Computed values

Ba7O32Sn12Sr in Cm, #8 / r2SCANh / magnetic moment 0.00 μB/formula unit
Cl2Ni in Fd-3m, #227 / r2SCAN+U / magnetic moment 2.00 μB/formula unit
Pt2Sn3Y3 in Cmcm, #63 / r²SCAN / magnetic moment 0.00 μB/formula unit
CN4Sc5 in I4/m, #87 / r2SCAN+rVV10 / magnetic moment 0.00 μB/formula unit
NdRhSe3 in Cmcm, #63 / r²SCAN (remark: 4f moments left out) / magnetic moment 0.00 μB/formula unit
As2NaO7Yb in C2, #5 / r²SCAN / magnetic moment 1.00 μB/formula unit
NZr in P63/mmc, #194 / r²SCAN / magnetic moment 0.00 μB/formula unit
Al2PdRh in Pmma, #51 / r²SCAN / magnetic moment 0.00 μB/formula unit
K2MgO6Se2 in R-3m, #166 / r2SCAN+rVV10 / magnetic moment 0.00 μB/formula unit
BaBi3Li3Sr2 in P63/mcm, #193 / r2SCAN+rVV10 / magnetic moment 0.00 μB/formula unit
B2La2Pt5 in P4/mmm, #123 / r²SCAN / magnetic moment 0.00 μB/formula unit
Co3IrNi in Cm, #8 / PBEsol (remark: another spin order may be lower) / magnetic moment 5.34 μB/formula unit
Fe3Nb2Zn3Zr4 in C2/m, #12 / r²SCAN (remark: another spin order may be lower) / magnetic moment 2.42 μB/formula unit
Cu3O4V in I-42m, #121 / r2SCAN+rVV10 / magnetic moment 0.00 μB/formula unit
AlBe2CuSe4 in P2221, #17 / HSE06 / magnetic moment 0.00 μB/formula unit
CrCsF4 in P-1, #2 / r2SCAN+U / magnetic moment 3.0 μB/formula unit